Calculated properties

* Sr2NiRuIn4 [Amm2]: DFT (r2SCAN) unit cell volume 383.7 Å³, number of formula units Z 2
* trigonal Cd4S2SeTe [#156]: DFT (PBEsol) cell volume 222.9 Å³, number of formula units Z 1
* β1-Ni3Si: DFT (PBE) unit-cell volume 43.12 Å³, number of atoms in the cell 4, volume per atom 10.78 Å³
* MoW3 [Fm-3m]: MACE-MPA-0 (machine-learned potential) unit cell volume 255.1 Å³, number of atoms in the cell 16, volume per atom 15.94 Å³
* Pt2CuAl [Cmmm]: HISS volume of the unit cell (Z = 2) 109.7 Å³
* C18H19Br2FeN6O3S2 [Cc]: rVV10 conventional cell volume 2281 Å³, number of formula units Z 4, volume per atom 11.18 Å³
* monoclinic WTaB2 [#12]: DFT (PBEsol) volume of the conventional unit cell 170.4 Å³, number of formula units Z 4
* rhombohedral GaTe [#160]: DFT (LDA) cell volume V (hexagonal axes) 343.4 Å³, number of atoms in the cell 12, volume per atom 28.62 Å³
* orthorhombic GdLiO2 [#62]: DFT (PBEsol) volume of the conventional unit cell (16 atoms) 203.5 Å³
* orthorhombic Ga2NiSm [#65]: DFT (r2SCAN) volume of the conventional unit cell 294.2 Å³, number of atoms in the cell 16
* tetragonal BeCa2N2 [#139]: PET-MAD-S 1.6 (machine-learned potential) unit cell volume 144.7 Å³, number of formula units Z 2
* tetragonal Ir2ThP2 [#129]: DFT (PBEsol) conventional cell volume 164.9 Å³, number of formula units Z 2, volume per atom 16.49 Å³
* hexagonal Sc2MgC2 [#187]: AM05 volume of the conventional unit cell 76.95 Å³, number of formula units Z 1
* A15 IrTi3 [#223]: DFT (PBEsol) cell volume V (Z = 2) 121.7 Å³
* rhombohedral Zn2Cd2SeTe3 [#160]: Stillinger-Weber (force field) cell volume (hexagonal axes) 708.5 Å³, number of atoms in the cell 24
* hexagonal W2Nb3Si3C [#193]: r²SCAN+rVV10 unit-cell volume (Z = 2) 251.3 Å³
* C7H5NO5 [P-1]: PET-OMat-S+D3(BJ) (machine-learned potential) unit cell volume (Z = 2) 353.2 Å³
* monoclinic GaAgP2Se4S2 [#5]: rVV10 unit cell volume (Z = 2) 472.1 Å³
* Sn7Se5Te2 [R-3m]: rev-vdW-DF2 unit-cell volume (hexagonal axes) 1252 Å³, number of formula units Z 3
* tetragonal TiSrO3 [#99]: DFT (PBE) volume of the conventional unit cell (Z = 1) 61.60 Å³
* rhombohedral SrAl2O7B2 [#167]: DFT (r2SCAN) volume of the conventional unit cell (hexagonal axes, Z = 6) 1004 Å³, volume per atom 13.94 Å³
* trigonal Sn2TaS3Se3 [#156]: rev-vdW-DF2 unit cell volume 209.9 Å³, number of atoms in the cell 9
* rhombohedral CdPbSeTe [#160]: MACE-MPA-0 (machine-learned potential) unit cell volume (hexagonal axes, Z = 3) 352.7 Å³
* orthorhombic W2NbTa [#47]: DFT (r2SCAN) conventional cell volume (4 atoms) 67.23 Å³
* rhombohedral CdPb3Te4 [#166]: DFT (PBEsol) unit cell volume (hexagonal axes) 760.3 Å³, number of formula units Z 3
* InAl3GaBP6 [Cm]: GFN1-xTB (tight binding) cell volume V (Z = 2) 497.6 Å³
* monoclinic BeNi2Si [#4]: DFT (r2SCAN) unit-cell volume (Z = 2) 80.00 Å³
* trigonal TaSnTiSe6 [#156]: rVV10 cell volume V (9 atoms) 217.7 Å³
* hexagonal Mn2Te3 [#193]: DFT (PBEsol) unit-cell volume (10 atoms) 218.7 Å³
* monoclinic NbO2F [#9]: r²SCAN+rVV10 volume of the conventional unit cell (16 atoms) 220.3 Å³
* tetragonal VNb4GeB2 [#140]: DFT (r2SCAN) volume of the conventional unit cell 441.6 Å³, number of formula units Z 4, volume per atom 13.80 Å³
* TiNbSe4 [P2/m]: vdW-DF3-opt2 volume of the unit cell 128.8 Å³, number of atoms in the cell 6